DFT results

monoclinic Ba₃CrFe₄O₁₂ [C2, #5], transition: Curie by r2SCAN disordered spins, mean field -> mean-field Curie temperature from disordered local moments 1739 K